Task: estimate the r2SCAN+rVV10 result for the (10-1) surface of C2H10F10N2Np2 in C2/c (ending in F (out of H2F) over F, 2 H (out of H2F) and F, from the bulk band edges).
Answer: E<sub>vac</sub> − E<sub>CBM</sub> 4.82 eV

Task: estimate the r2SCAN+rVV10 result for the (01-1) facet of C<sub>8</sub>H<sub>11</sub>NO<sub>7</sub> in P-1, #2 (terminated by H over O, half a layer of H, half a layer of H, H, NHO, H<sub>2</sub>O and H<sub>3</sub>O, from the bulk band edges).
Answer: E<sub>vac</sub> − E<sub>CBM</sub> 2.89 eV

Task: estimate the HSE06 result for the (10-12) surface of 4H-SrMnO3 in P63/mmc (ending in half a plane of O over Mn, from the bulk band edges).
Answer: E<sub>vac</sub> − E<sub>CBM</sub> 3.45 eV

Q: What does HSE06 give for the (001) facet of SrNi<sub>2</sub>P<sub>2</sub>O<sub>8</sub> in P-1, #2 (terminated by Sr over 2 O, from the bulk band edges)?
A: The E<sub>vac</sub> − E<sub>CBM</sub> is 0.60 eV.

Q: What does r²SCAN give for the (110) surface of TaRuO4 in I41md (4.8 Å film)?
A: The E<sub>vac</sub> − E<sub>CBM</sub> is 6.01 eV.

Q: What does GGA-PBEsol give for a sheet of ordered GeS<sub>1.5</sub>Se<sub>0.5</sub>?
A: The E<sub>vac</sub> − E<sub>CBM</sub> is 5.74 eV.

Task: estimate the GGA-PBEsol result for the (11-20) surface of MgPbSnS3 in P3m1 (9.9 Å film).
Answer: E<sub>vac</sub> − E<sub>CBM</sub> 3.68 eV

Task: estimate the r2SCAN+U result for the (101) surface of Ca2MnO4 in I4/mmm (ending in O over Ca, from the bulk band edges).
Answer: E<sub>vac</sub> − E<sub>CBM</sub> 4.14 eV